Calculated properties

Within r2SCAN, PaPdCu₄ [F4̄3m, #216] is found to have an interband ε2 at 3 eV of 18 and an interband ε2 at 5 eV of 14.

LiLaGe [P6̄2m, #189] was studied in r2SCAN, where its interband ε2 at 3 eV equals 14 and its interband ε2 at 5 eV equals 5.5.

Within r2SCAN, Sc₂Zn₅Ga [Cmcm, #63] is found to have an interband ε2 at 3 eV of 13 and an interband ε2 at 5 eV of 9.3.

Within r2SCAN, Cu₃RuS₄ [I4̄2m, #121] is found to have an interband ε2 at 0.5 eV of 42, an interband ε2 at 0.75 eV of 28, an interband ε2 at 1 eV of 26, an interband ε2 at 1.25 eV of 24, an interband ε2 at 1.5 eV of 26 and an interband ε2 at 2 eV of 16.

Pd₆AuSn [P4/mmm, #123] was studied in r2SCAN, where its interband ε2 at 0.5 eV equals 92, its interband ε2 at 0.75 eV equals 54, its interband ε2 at 1 eV equals 31, its interband ε2 at 1.25 eV equals 25, its interband ε2 at 1.5 eV equals 22 and its interband ε2 at 2 eV equals 17.

LaGaGe2 [P4/mmm] was studied in r2SCAN, where its interband ε2 at 0.5 eV equals 91, its interband ε2 at 0.75 eV equals 84, its interband ε2 at 1 eV equals 62, its interband ε2 at 1.25 eV equals 45, its interband ε2 at 1.5 eV equals 38 and its interband ε2 at 2 eV equals 18.

Within r2SCAN, Ca₈AgSn₂ [C2/m, #12] is found to have an interband ε2 at 3 eV of 7.3 and an interband ε2 at 5 eV of 3.8.

Within r2SCAN, TiTa₃Nb₃ [P2₁/m, #11] is found to have an interband ε2 at 3 eV of 17 and an interband ε2 at 5 eV of 19.

rock-salt TiC [Fm-3m] was studied in r2SCAN, where its interband ε2 at 0.5 eV equals 31, its interband ε2 at 0.75 eV equals 32, its interband ε2 at 1 eV equals 26, its interband ε2 at 1.25 eV equals 21, its interband ε2 at 1.5 eV equals 19 and its interband ε2 at 2 eV equals 17.

Within r2SCAN, La₆Rh₄Pd [I4̄2m, #121] is found to have an interband ε2 at 3 eV of 17 and an interband ε2 at 5 eV of 7.7.

Within r2SCAN, Pd₇InSb₂As₂ [I4/mmm, #139] is found to have an interband ε2 at 0.5 eV of 48, an interband ε2 at 0.75 eV of 40, an interband ε2 at 1 eV of 45, an interband ε2 at 1.25 eV of 51, an interband ε2 at 1.5 eV of 43 and an interband ε2 at 2 eV of 20.

beta-LiPb [Pm-3m] was studied in r2SCAN, where its interband ε2 at 0.5 eV equals 58, its interband ε2 at 0.75 eV equals 13, its interband ε2 at 1 eV equals 5.0, its interband ε2 at 1.25 eV equals 2.6, its interband ε2 at 1.5 eV equals 1.5 and its interband ε2 at 2 eV equals 0.72.

Within r²SCAN+rVV10, Sr₃Pd [Cmcm, #63] is found to have an interband ε2 at 3 eV of 4.4 and an interband ε2 at 5 eV of 2.2.

Within r2SCAN, TmMn6Ge6 [P6/mmm] is found to have an interband ε2 at 0.5 eV of 57, an interband ε2 at 0.75 eV of 32, an interband ε2 at 1 eV of 33, an interband ε2 at 1.25 eV of 30, an interband ε2 at 1.5 eV of 28 and an interband ε2 at 2 eV of 25.

Ba₃AuGa [Fmmm, #69] was studied in r2SCAN, where its interband ε2 at 3 eV equals 5.6 and its interband ε2 at 5 eV equals 5.1.

Within r2SCAN, Y₆S₅ [C2/m, #12] is found to have an interband ε2 at 3 eV of 3.5 and an interband ε2 at 5 eV of 2.6.